Computed values

Within r2SCAN, quadruple perovskite Cr4Mn3LaO12 is found to have a magnetic moment per atom of 0.00 μB per atom.

ScAg3O3 in P2_1/m, no. 11 was studied in r2SCAN+rVV10, where its mass per unit volume equals 7.03 g/cm^3, its energy above the lowest-energy combination of other phases equals 47 meV per atom and its cohesive energy equals 4.65 eV per atom.